Computed values

| crystal | space group | method | result |
|---|---|---|---|
| Mn7Fe | I4/mmm | DFT (PBEsol) | unit cell volume (Z = 2) 168.5 Å³ |
| calcium magnesium yttrium oxide (CaMgY₄O₈) | Amm2, #38 | r²SCAN+D3(BJ) | unit cell volume 378.1 Å³; number of formula units Z 2; volume per atom 13.50 Å³ |